Calculated properties

BaPb2IF5 (P4/nmm) was studied in r²SCAN, where its vibrational free energy at 50 K equals 29 meV atom⁻¹, its vibrational free energy at 100 K equals 23 meV atom⁻¹, its vibrational free energy at 200 K equals -1 meV atom⁻¹, its vibrational free energy at 298 K equals -35 meV atom⁻¹, its vibrational free energy at 600 K equals -182 meV atom⁻¹ and its vibrational free energy at 1000 K equals -437 meV atom⁻¹.
Mg2TeS (R3m) was studied in r2SCAN+rVV10, where its vibrational free energy at 50 K equals 36 meV atom⁻¹, its vibrational free energy at 100 K equals 32 meV atom⁻¹, its vibrational free energy at 200 K equals 14 meV atom⁻¹, its vibrational free energy at 298 K equals -14 meV atom⁻¹, its vibrational free energy at 600 K equals -141 meV atom⁻¹ and its vibrational free energy at 1000 K equals -370 meV atom⁻¹.